{"compound": "NaCl-type HoAs", "system": "valence-band holes", "method": "HSE06", "Seebeck coefficient at 300 K (doping 1e+18 per cm³) [μV/K]": -6, "Seebeck coefficient at 300 K (doping 1e+19 per cm³) [μV/K]": -6, "Seebeck coefficient at 300 K (doping 1e+20 per cm³) [μV/K]": -5, "Seebeck coefficient at 300 K (doping 1e+21 per cm³) [μV/K]": 14}